First-principles data

GGA-PBEsol predicts that Na4HF3 (Pm-3m) has a volume of the conventional unit cell (8 atoms) of 101.2 Å³.

r²SCAN predicts that V6Ge2P (P-62m) has a unit cell volume of 123.0 Å³ and a number of formula units Z of 1.

PET-OMat-S (machine-learned potential) gives w-BN (P6_3mc) a unit-cell volume of 23.85 Å³, a number of formula units Z of 2 and a volume per atom of 5.964 Å³.

GGA-PBEsol predicts that MgCdSeTe (P3m1) has a cell volume (4 atoms) of 122.1 Å³.

r²SCAN predicts that LiAuC2 (P-6m2) has a unit cell volume of 64.52 Å³ and a number of formula units Z of 1.

r²SCAN gives ordered Ta0.5Nb0.5C (P-6) a conventional cell volume of 146.8 Å³ and a number of atoms in the cell of 12.

r²SCAN gives Ga3(AsO4)(PO4)2 (I-4) a conventional cell volume (36 atoms) of 550.1 Å³ and a volume per atom of 15.28 Å³.

GGA-PBE gives Ti2TaNiPd2Ge3 (Amm2) a cell volume V of 277.7 Å³ and a number of atoms in the cell of 18.

r²SCAN predicts that Co2VGa (Fm-3m) has a conventional cell volume (Z = 4) of 184.3 Å³.

GGA-PBEsol predicts that ordered In0.5Al0.5Bi (I-42d) has a unit cell volume (16 atoms) of 556.7 Å³.

r2SCAN+rVV10 gives rock-salt YSe (Fm-3m) a conventional cell volume (8 atoms) of 189.3 Å³.

PBE+U predicts that Cs2Mn3ZrF12 (R-3m) has a cell volume V (hexagonal axes) of 1045 Å³, a number of atoms in the cell of 54 and a volume per atom of 19.35 Å³.

r2SCAN+rVV10 predicts that BiCuTe2 (Pnma) has a volume of the conventional unit cell (16 atoms) of 474.7 Å³ and a volume per atom of 29.67 Å³.

HSE predicts that ZrInSn2 (P4/mmm) has a volume of the conventional unit cell of 93.23 Å³ and a number of atoms in the cell of 4.

GGA-PBEsol gives B2 RhAl a unit cell volume of 26.27 Å³ and a number of formula units Z of 1.

r²SCAN gives HfW8Al (C2/m) a volume of the conventional unit cell of 324.0 Å³ and a number of formula units Z of 2.

r²SCAN gives Mg3Sc4O9 (R3) a conventional cell volume (hexagonal axes, 48 atoms) of 549.6 Å³ and a volume per atom of 11.45 Å³.

r²SCAN gives RhIr4 (R-3m) a cell volume (hexagonal axes, 15 atoms) of 211.5 Å³ and a volume per atom of 14.10 Å³.

PET-OMat-S+D3(BJ) (machine-learned potential) predicts that HfSSe (P3m1) has a unit cell volume (Z = 3) of 205.8 Å³ and a volume per atom of 22.86 Å³.

r2SCAN+U gives Mn4Al3As3TeSe3 (Pmn21) a unit-cell volume (28 atoms) of 705.6 Å³ and a volume per atom of 25.20 Å³.

r²SCAN gives PtSb2 (P-3m1) a volume of the unit cell (Z = 1) of 71.81 Å³.

GGA-PBEsol predicts that SnGeN2 (Ima2) has a unit-cell volume of 221.0 Å³ and a number of formula units Z of 4.

r²SCAN gives Pd7Te3 (C2/m) a conventional cell volume (20 atoms) of 358.4 Å³ and a volume per atom of 17.92 Å³.

GGA-PBE predicts that K5NI2 (P4/mmm) has a unit cell volume (Z = 1) of 306.3 Å³.

DFT-LDA gives Ti2NbZn (Fm-3m) a conventional cell volume of 244.7 Å³ and a number of formula units Z of 4.

PET-MAD-S 1.6 (machine-learned potential) predicts that NiAs-type TiAs (P63/mmc) has a conventional cell volume (4 atoms) of 70.78 Å³.

CHGNet 0.3.0 (machine-learned potential) gives hexagonal close-packed Ag a unit cell volume (2 atoms) of 35.98 Å³.

r²SCAN predicts that NbNi12Sb3 (P4/mmm) has a unit cell volume (16 atoms) of 199.7 Å³.

DFT-LDA gives GeO2 (Pna2_1) a unit cell volume of 175.2 Å³ and a number of formula units Z of 4.

MACE-MPA-0 (machine-learned potential) gives YCo2In (Pmma) a unit cell volume of 143.9 Å³ and a number of atoms in the cell of 8.

BLYP gives Nb5VN6 (P-6) a volume of the unit cell of 140.5 Å³ and a number of formula units Z of 1.

r²SCAN gives Sc5Mg2Pd2Ag (P4/mbm) a volume of the unit cell (20 atoms) of 432.6 Å³ and a volume per atom of 21.63 Å³.